{"compound": "monoclinic ZrSi2GeO8", "space_group": "Cm", "method": "r2SCAN", "unit cell volume [Å³]": 250.5, "number of atoms in the cell": 24}
{"compound": "cubic KLaZrNbO6", "space_group": "F-43m", "method": "vdW-DF-C09", "unit cell volume [Å³]": 539.3, "number of atoms in the cell": 40}
{"compound": "cubic MgZnGa4O8", "space_group": "F-43m", "method": "PBEsol", "unit cell volume [Å³]": 584.0, "number of formula units Z": 4}
{"compound": "monoclinic W3HfSi5", "space_group": "Cm", "method": "optB88-vdW", "unit cell volume (Z = 2) [Å³]": 274.5, "volume per atom [Å³]": 15.25}
{"compound": "cubic Al4As3P", "space_group": "P-43m", "method": "PET-OMAD-S (machine-learned potential)", "unit cell volume [Å³]": 178.0, "number of formula units Z": 1}
{"compound": "zincblende cadmium monosulfide", "method": "HSE06", "unit cell volume [Å³]": 204.4, "number of atoms in the cell": 8}
{"compound": "trigonal HfTa13C7", "space_group": "P3", "method": "r2SCAN", "unit cell volume (Z = 1) [Å³]": 292.9, "volume per atom [Å³]": 13.95}
{"compound": "Mg2Zn8Se2TeS7", "space_group": "Pm", "method": "PBEsol", "unit cell volume [Å³]": 425.7, "number of atoms in the cell": 20, "volume per atom [Å³]": 21.29}
{"compound": "orthorhombic ordered Si0.25Ge0.75O2", "space_group": "Pmm2", "method": "RPBE", "unit cell volume [Å³]": 229.5, "number of atoms in the cell": 24}
{"compound": "tetragonal Nb2MoAl", "space_group": "P4_2/mmc", "method": "r2SCAN", "unit cell volume (Z = 2) [Å³]": 132.8}
{"compound": "LuBO3", "space_group": "Pmmn", "method": "PET-OMAD-S (machine-learned potential)", "unit cell volume [Å³]": 117.8, "number of formula units Z": 2, "volume per atom [Å³]": 11.78}
{"compound": "monoclinic SbVO4", "space_group": "P2_1/c", "method": "r2SCAN", "remark": "not the ground state", "unit cell volume [Å³]": 132.2, "number of formula units Z": 2, "volume per atom [Å³]": 11.02}
{"compound": "MgTi2O4", "space_group": "Fd-3m", "method": "PBEsol", "unit cell volume (56 atoms) [Å³]": 598.6, "volume per atom [Å³]": 10.69}
{"compound": "monoclinic Cd5HgTe6", "space_group": "C2", "method": "Stillinger-Weber (force field)", "unit cell volume [Å³]": 814.4, "number of atoms in the cell": 24}
{"compound": "trigonal ReWSe4", "space_group": "P-3m1", "method": "rev-vdW-DF2", "unit cell volume [Å³]": 244.1, "number of formula units Z": 2}
{"compound": "orthorhombic Ti6Co2Pd", "space_group": "Immm", "method": "r2SCAN", "unit cell volume (36 atoms) [Å³]": 555.8}
{"compound": "Ta2TiGe3C6", "space_group": "P3m1", "method": "MACE-MPA-0 (machine-learned potential)", "unit cell volume (Z = 1) [Å³]": 155.3, "volume per atom [Å³]": 12.94}
{"compound": "Pb6ZnS2Se5", "space_group": "R3m", "method": "PBE0", "unit cell volume (hexagonal axes) [Å³]": 1475, "number of formula units Z": 3}
{"compound": "W11Mo2C13", "space_group": "P-6m2", "method": "r2SCAN", "unit cell volume (Z = 1) [Å³]": 270.4, "volume per atom [Å³]": 10.40}
{"compound": "monoclinic indium orthotantalate", "method": "LDA", "unit cell volume [Å³]": 140.3, "number of formula units Z": 2}
{"compound": "tetragonal SiC (carborundum)", "space_group": "P-4m2", "method": "PBEsol", "unit cell volume [Å³]": 83.82, "number of formula units Z": 4}
{"compound": "cubic Cs2NaAlF6", "space_group": "Fm-3m", "method": "r2SCAN", "unit cell volume (Z = 4) [Å³]": 635.6, "volume per atom [Å³]": 15.89}
{"compound": "orthorhombic Ti4AgIn", "space_group": "Cmmm", "method": "r2SCAN", "unit cell volume [Å³]": 214.6, "number of formula units Z": 2}
{"compound": "β-tungsten oxide (W10O29)", "method": "MS2", "unit cell volume (78 atoms) [Å³]": 1077}
{"compound": "rhombohedral MgSn2", "space_group": "R32", "method": "PBEsol", "unit cell volume (hexagonal axes, 18 atoms) [Å³]": 442.2, "volume per atom [Å³]": 24.57}
{"compound": "Na4Mn4PAs3", "space_group": "P4mm", "method": "SevenNet-l3i5 (machine-learned potential)", "remark": "doubtful: it relaxed to a cell whose proportions differ from the given one's by over 8%", "unit cell volume [Å³]": 220.6, "number of formula units Z": 1}
{"compound": "orthorhombic SrCuFe2F8", "space_group": "Cmmm", "method": "PET-OMat-S (machine-learned potential)", "remark": "doubtful: it relaxed to a cell whose proportions differ from the given one's by over 8%", "unit cell volume (24 atoms) [Å³]": 342.6}
{"compound": "tetragonal KTlSe2", "space_group": "I4/mcm", "method": "LDA", "unit cell volume [Å³]": 432.3, "number of atoms in the cell": 16}
{"compound": "cubic C (carbon)", "space_group": "Fd-3m", "method": "PBE", "unit cell volume [Å³]": 45.42, "number of atoms in the cell": 8}
{"compound": "TiMoTaC3", "space_group": "C2/m", "method": "PBEsol", "unit cell volume [Å³]": 247.9, "number of formula units Z": 4}
{"compound": "tetragonal Ti2NiGa", "space_group": "P4/mmm", "method": "PBEsol", "unit cell volume [Å³]": 56.04, "number of formula units Z": 1, "volume per atom [Å³]": 14.01}
{"compound": "LaRhSb", "space_group": "P-62m", "method": "PBEsol", "unit cell volume [Å³]": 200.7, "number of formula units Z": 3}